Calculated properties

crystal  symmetry  system  theory  result
rhombohedral Mn5Co8Ga3  R-3m  -  r2SCAN meta-GGA  elastic constant (C11) 341 GPa; elastic constant (C12) 100 GPa; elastic constant (C13) 77.6 GPa; elastic constant (C33) 375 GPa; elastic constant (C44) 91.7 GPa; elastic constant (C14) 44.5 GPa
skutterudite EuFe4P12(211) surface  -  P termination above EuFe (out of EuFe2) and P  r2SCAN meta-GGA  work function 4.24 eV